DFT results

## potassium rubidium copper oxide KRb2CuO2 in No. 139
DFT (PBEsol) results
unit cell volume (Z = 2): 278.8 Å³

## Ge2S3 in No. 194
vdW-DF-cx results
unit cell volume (Z = 2): 192.7 Å³

## LaVOSe2 in No. 12
r2SCAN meta-GGA results
unit cell volume (20 atoms): 388.0 Å³

## mercury zinc oxide Hg2ZnO3 in No. 36
DFT (PBEsol) results
unit cell volume: 369.2 Å³
number of atoms in the cell: 24

## zirconium vanadium carbide Zr3VC4 in No. 65
r2SCAN meta-GGA results
unit cell volume (16 atoms): 192.2 Å³

## vanadium palladium nitride V2PdN in No. 160
HSE06 hybrid DFT results
unit cell volume (hexagonal axes, 12 atoms): 135.8 Å³
volume per atom: 11.32 Å³

## RhSi in P21/c
PET-OMAD-S (machine-learned potential) results
unit cell volume (Z = 4): 103.9 Å³

## W3Mo3Pt2 in P-4m2
SOGGA results
unit cell volume: 121.2 Å³
number of atoms in the cell: 8

## Ga3AlPAs3 in No. 38
PBEsol+D3(BJ) results
unit cell volume: 348.6 Å³
number of formula units Z: 2
volume per atom: 21.79 Å³

## LiO2Cl in No. 63
DFT-LDA results
remark: doubtful: it relaxed to a cell whose proportions differ from the given one's by over 8%
unit cell volume: 198.1 Å³
number of atoms in the cell: 16
volume per atom: 12.38 Å³

## sigma-V2Co
r2SCAN meta-GGA results
unit cell volume: 361.8 Å³
number of atoms in the cell: 30

## yttrium iridium rhodium carbide YIrRh2C in No. 123
PET-OMat-S (machine-learned potential) results
unit cell volume: 73.43 Å³
number of formula units Z: 1